First-principles data

Compound	Space group	Case	Functional	Remark	Mean in-plane tensile surface stress [N/m]
potassium hydrogen oxalate(010) surface	P2$_{1}$/c	KO termination above O	r2SCAN+rVV10	-	0.2
intermetallic Sr$_{5}$Bi$_{3}$(0001) surface	P6$_{3}$/mcm	a half-occupied layer of Sr termination above Sr$_{3}$Bi$_{3}$	r2SCAN+rVV10	-	0.0
Sc$_{3}$Se$_{2}$S$_{2}$(001) surface	C2/m	Se termination above Sc	DFT (r2SCAN)	-	0.3
YNi$_{2}$B$_{2}$ (yttrium nickel boride)	C2/c	(101) face, NiB termination above Y	DFT (r2SCAN)	-	1.7
W$_{17}$O$_{47}$ (tungsten oxide)	P2/m	(10$\bar{2}$) face, O termination above O	DFT (r2SCAN)	-	2.7
V$_{3}$SiC(010) surface	Cmcm	a half-occupied layer of Si termination above 2 V	DFT (r2SCAN)	-	1.6
MgPt7Ge2	I4/mmm	(116) surface, ending in 2 Pt over Ge	DFT (r2SCAN)	-	2.7
AuRuTe$_{4}$ (gold ruthenium telluride)	P2/m	(100) face, Te termination above Te and AuRu	r2SCAN+rVV10	-	0.8
Cd4OS3	Pmn21	(110) surface, ending in S over Cd and S	DFT (r2SCAN)	-	0.4
La2Te4O11	C2/c	(201) surface, ending in O over Te	DFT (r2SCAN)	-	0.0
rhombohedral antimony(01$\bar{1}$2) surface	R$\bar{3}$m	Sb termination above Sb	r2SCAN+rVV10	-	-0.5
trigonal antimony triiodide(10$\bar{1}$1) surface	-	I termination above I and Sb	r2SCAN+rVV10	-	-0.1
D019 GaMn$_{3}$(0001) surface	-	GaMn3 termination above GaMn3	DFT (r2SCAN)	-	1.2
intermetallic Ca$_{5}$Rh$_{2}$(100) surface	C2/c	Ca termination above Rh	DFT (r2SCAN)	-	1.1
SrAl$_{2}$H$_{2}$ (strontium aluminum hydride)	P$\bar{3}$m1	(0001) face, a half-occupied layer of Sr termination above H	DFT (r2SCAN)	-	-0.5
delafossite CuInO2	R-3m	(01-15) surface, ending in half a plane of Cu over InO2	DFT (r2SCAN)	-	1.2
ordered Sc$_{4.5}$Al$_{1.5}$N(10$\bar{1}$0) surface	P$\bar{3}$m1	a half-occupied layer of ScAl termination above 2 Sc	DFT (r2SCAN)	-	1.0
LaAuSb2	P4/nmm	(001) surface, ending in half a plane of Sb over La	r2SCAN+rVV10	-	-0.6
intermetallic CaHg$_{2}$(10$\bar{1}$1) surface	P6/mmm	Hg termination above Ca	DFT (r2SCAN)	-	0.4
iron chromium sulfide(100) surface	C2/m	a half-occupied layer of Fe termination above 2 S	DFT (r2SCAN)	-	-0.3
ordered ZnTe$_{0.25}$Se$_{0.75}$(11$\bar{2}$0) surface	R3m	Zn$_{4}$TeSe$_{3}$ termination above Zn$_{4}$TeSe$_{3}$	r2SCAN+rVV10	-	0.4
CsCl-type IrZr(100) surface	-	a half-occupied layer of Ir termination above Zr	DFT (r2SCAN)	-	1.7
Sr2Ir	Fm-3m	(110) surface, ending in half a plane of Sr2Ir over Sr2Ir	DFT (r2SCAN)	-	1.1
intermetallic ErAuAl(100) surface	Pnma	Er termination above Al	DFT (r2SCAN)	-	0.3
TlNdTe$_{2}$ (thallium neodymium telluride)	R$\bar{3}$m	(10$\bar{1}$10) face, Te termination above TlNd	r2SCAN+rVV10	4f levels left out	0.2
Y$_{4}$In$_{2}$O (yttrium indium oxide)	P2$_{1}$/m	(10$\bar{1}$) face, In termination above 3 Y	DFT (r2SCAN)	-	0.4
intermetallic Ca$_{2}$Ni$_{3}$(010) surface	Cmce	Ca termination above Ni	DFT (r2SCAN)	-	0.5
PtGaTaO$_{6}$ (platinum gallium tantalum oxide)	P4$_{2}$nm	(110) face, 3 O termination above Pt$_{2}$Ga$_{2}$Ta$_{2}$O$_{6}$	DFT (r2SCAN)	-	1.5
Sc$_{2}$MoO$_{6}$ (scandium molybdenum oxide)	P4$_{2}$/mnm	(101) face, ScO termination above O	DFT (r2SCAN)	-	-1.7
SrCu3O4	P4/mmm	(100) surface, ending in half a plane of SrCu over 2 O	DFT (r2SCAN)	-	2.4
La$_{2}$Te (lanthanum telluride)	I4/mmm	(103) face, a half-occupied layer of La termination above Te	r2SCAN+rVV10	-	1.2
intermetallic GdZnIn(0001) surface	P6$_{3}$/mmc	a half-occupied layer of Gd termination above ZnIn	DFT (r2SCAN)	-	0.0